Simulation summary

Within r²SCAN+rVV10, InCuSb2Se5 in Cmc2_1, No. 36 is found to have a nearest neighbours (Cu–Se) of 2.39 Å, a nearest neighbours (In–Se) of 2.64 Å and a nearest neighbours (Sb–Se) of 2.67 Å.
Within r²SCAN, In2TiO5 in Pnma (at 300 K) is found to have a lattice thermal conductivity of 5.2 W/(m K), an isotopically pure lattice thermal conductivity of 5.2 W/(m K), a lattice thermal conductivity in 100 nm grains of 3.5 W/(m K), a lattice thermal diffusivity of 1.9 mm²/s, an isochoric heat capacity of 2.70 MJ/(m³ K) and a heat capacity weighted anharmonic linewidth percent of frequency of 3.5.
Hf2S2SeTe in Cm, No. 8 (under 1 GPa pressure) was studied in LDA, where its density of states within about 0.2 eV of the Fermi level equals 0.096 states/eV per atom.
Within PET-OMat-S (machine-learned potential), K3BiTe4 (potassium bismuth telluride) in I-43m, No. 217 is found to have a lowest optical phonon at the zone centre (negative if imaginary) of 28.88 cm⁻¹.
Within r²SCAN, MnRh3 intermetallic in Pm-3m, No. 221 is found to have a shear modulus of 114 GPa, a Young's modulus of 292 GPa, a Poisson ratio of 0.28, a density of 11 g/cm³, a hydrostatic bulk modulus of 219 GPa and a universal anisotropy index of 0.69.
CaInNpCl6 in P-31c was studied in r²SCAN+rVV10, where its hole mass (in the ab plane) equals 40 m_e.
Within r²SCAN with HSE06 band edges, Li on the Ga site (Li_Ga) in GaLiSi2O6 clinopyroxene in C2/c, No. 15 (remark: The perfect crystal gains by a distortion that a defect or a carrier set off in another calculation, so it is probably unstable at 0 K, and these numbers are for the undistorted form) is found to have a unpaired electrons (charge +1) of 1, a unpaired electrons (charge -1) of 1 and a unpaired electrons (charge -2) of 0.00.
grattarolaite (Fe3O7P) was studied in r²SCAN+U, where its percent change of axes for 1 percent of volume (a) equals 0.41 and its percent change of axes for 1 percent of volume (c) equals 0.18.
LiAgGa2Se4 in I-4 was studied in r²SCAN, where its lowest optical phonon at the zone centre (negative if imaginary) equals 45.67 cm⁻¹, its mean electronic relative permittivity equals 6.343 and its long-wavelength refractive index (mean over directions) equals 2.519.
Within r²SCAN+rVV10 shifted to the HSE06 gap, C13H11BrO2 in P2_1, No. 4 is found to have a calculated onset above band gap of 0.12 eV, an onset of direct absorption at 10 per μm of 2.98 eV, a direct absorption at 589 nm of 0.00 per μm and an efficiency of an ideal solar cell 0.5 μm thick by direct absorption of 3.3 %.
LiTiRhPb intermetallic in F-43m, No. 216 (ε_[001] = +1%, uniaxial) was studied in GGA-PBEsol (remark: without LO-TO splitting), where its top optical phonon equals 386 cm-1.
WMoSi2 (tungsten molybdenum silicide) in P4mm, No. 99 was studied in PET-OMAD-S (machine-learned potential), where its lowest optical phonon at the zone centre (negative if imaginary) equals 185.3 cm⁻¹.